Computed values

r²SCAN + spin-orbit coupling predicts that n-type conduction in trigonal InGa$_{3}$N$_{4}$ (P3m1, trigonal) has a Seebeck coefficient α for a doping density of 1e+18/cm³ at 900 K of -393 μV K⁻¹, a Seebeck coefficient α for a doping density of 1e+19/cm³ at 900 K of -207 μV K⁻¹ and a Seebeck coefficient α for a doping density of 1e+20/cm³ at 900 K of -74 μV K⁻¹.

DFT (r2SCAN) predicts that Hf3GeSi5 (F222) has a ρ of 8.50 g/cm^3, an energy relative to competing phases of 103 meV atom⁻¹, an E$_{coh}$ of 5.61 eV/atom and a N(E$_{F}$) of 0.29 per eV per atom.

DFT (r2SCAN) gives hexagonal MgGa$_{4}$Al (P6/mmm, hexagonal) an intensity reflection coefficient at 450 nm of 85 %, an intensity reflection coefficient at 550 nm of 91 %, an intensity reflection coefficient at 633 nm of 91 % and an intensity reflection coefficient at 650 nm of 91 %.

DFT (LDA) gives tetragonal Sc$_{4}$Hf$_{2}$TlIn (P4/mmm, tetragonal) (1/1 SL) an electronic DOS in a window of about ±0.4 eV centered on the Fermi energy of 1.039 states/eV per atom.

r²SCAN+rVV10 gives SmNd2K3Se6 (C2/m, no. 12) an electron DOS mass m$_{de}$ of 1.3 m_e, a 300 K effective density of conduction-band states N$_{C}$ of 3.8e+19 cm⁻³, a CB1–CB2 separation of 0.36 eV, an effective hole mass of 0.73 m_e, a hole DOS effective mass of 1.4 m_e and a valence band effective density of states N$_{v}$ at 300 K of 4.1e+19 cm⁻³.

DFT (r2SCAN) gives orthorhombic Cs$_{2}$VO$_{4}$H (Cmc2$_{1}$, orthorhombic) a ΔH$_{f}$ of -2.1 eV/atom.

DFT (r2SCAN) predicts that tetragonal CaLaAu$_{4}$ (I$\bar{4}$m2, tetragonal) has a N(E$_{F}$) including spin-orbit coupling of 0.42 per eV per atom.

DFT (r2SCAN) predicts that tetragonal La$_{2}$ScPd$_{4}$Sn$_{3}$ (P$\bar{4}$m2, tetragonal) has an absorption cross section per particle volume (C$_{abs}$/V) for a small sphere immersed in water, 400 to 700 nm of 20 μm²/μm³ and an absorption cross section per particle volume (C$_{abs}$/V) for a small sphere immersed in water, 700 to 1350 nm of 7.4 μm²/μm³.

DFT (r2SCAN) predicts that tetragonal V$_{5}$W$_{2}$Cr (I4/mmm, tetragonal) has a V 3d PDOS at E$_{F}$ (states/eV/V atom) of 1.08, a W 5d PDOS at E$_{F}$ (states/eV/W atom) of 0.44 and a Cr 3d PDOS at E$_{F}$ (states/eV/Cr atom) of 1.05.

hybrid DFT (HSE06) predicts that nitrogen substituting for oxygen in rhombohedral Ba$_{3}$ZnPtO$_{6}$ (R$\bar{3}$c, rhombohedral) has a (+1/0) thermodynamic transition level above the valence band edge of 0.68 eV, a (+1/0) thermodynamic transition level below the conduction band edge of 3.64 eV, a (0/-1) thermodynamic transition level above the valence band edge of 1.80 eV and a (0/-1) thermodynamic transition level below the conduction band edge of 2.51 eV.

DFT (r2SCAN) predicts that tetragonal CoNi$_{2}$OsRhPt$_{4}$ (I4mm, tetragonal) has a ΔH$_{f}$ of -0.1 eV/atom.

DFT (r2SCAN) gives the trigonal Ti$_{6}$N(0001) surface (P$\bar{3}$1m, trigonal) a work function Φ of 4.6 eV.

r²SCAN+rVV10 gives K3GdP2 (Ibam) a T$_{MFA}$ of 7.2 K, a Weiss temperature θ$_{W}$ of 7.2 K and a bandwidth of the spin-wave dispersion of 1.1 meV.

r²SCAN+rVV10 gives rhombohedral PuB$_{6}$O$_{12}$ (R$\bar{3}$, rhombohedral) an elastic shear modulus of 17 GPa and an elastic modulus (E) of 40 GPa.

hybrid DFT (HSE06) predicts that monoclinic ZnTiV(PO$_{4}$)$_{3}$ (Cc, monoclinic) has a magnitude of the largest V magnetic moment within atomic spheres of 1.50 Bohr magnetons.

r²SCAN+rVV10 gives the HfO$_{2}$ (010) (Pbca)/TaC (100) interface (remark: an idealized interface; this method failed its lab check) a high-frequency (clamped-ion) inverse interface capacitance of -0.3 m²/F and a clamped-ion equivalent oxide thickness change ΔEOT of -0.1 Å.

r²SCAN shifted to the HSE06 gap predicts that orthorhombic YbBiGeO$_{5}$ (Pbca, orthorhombic) has a direct absorption edge (α = 1 μm⁻¹) of 4.41 eV, a computed onset energy in excess of the band gap E$_{g}$ of 0.00 eV, a direct absorption edge (α = 10 μm⁻¹) of 7.63 eV, a direct contribution to the absorption coefficient at 589 nm of 0.00 per μm and a limiting efficiency of a 0.5-micrometre-thick solar cell based on the direct absorption spectrum of 0.0 %.

DFT (r2SCAN) predicts that tetragonal HfCu$_{4}$Al$_{8}$ (I4/mmm, tetragonal) has an average Bader charge of Hf of 1.20 e, an average Bader charge of Cu of -1.71 e and an average Bader charge of Al of 0.70 e.

r²SCAN with HSE06 band edges gives fluorine substituting for oxygen in tetragonal Ba$_{4}$SrO$_{5}$ (I4/m, tetragonal) (2b site (0, 0, 0.5), under growth conditions most favorable to the defect) (remark: further charges may be stable) a defect formation energy E^f for a mid-gap Fermi level of -1.29 eV.

As measured, Cu2S (P21/c) has a band gap of 1.2 eV (indirect). As measured, Cu2S (γ) has a smallest direct gap of 1.7 eV (film, 300 K, transmission and reflection). hybrid DFT (HSE06) predicts that cubic Cu$_{2}$S (Pn$\bar{3}$m, cubic) has a computed E$_{g}$ (direct) of 2.65 eV and a computed electronic band gap E$_{g}$ with SOC included of 2.57 eV.

HSE06+BSE gives tetragonal BaTiO3 (P4mm) a 50th-percentile optical transition energy of 7.000 eV.

HSE06+D3(BJ) predicts that InSeS2 (P1) has a ΔH$_{f}$ of -0.4 eV/atom.

AMSET (on HSE06's bands) gives rhombohedral Y$_{2}$CS (R$\bar{3}$m, rhombohedral) (wavelength: 850, thickness: 600, diameter: 5, bias: 1.2, gap: HSE06, bands: hse06) a photodiode electron mobility μ$_{n}$ of 566.2 cm2/V·s and a hole mobility in the photodiode of 144.8 cm2/V·s.

TM gives cubic NbRhCo$_{4}$ (F$\bar{4}$3m, cubic) a mean atomic volume of 12 Å^3/atom.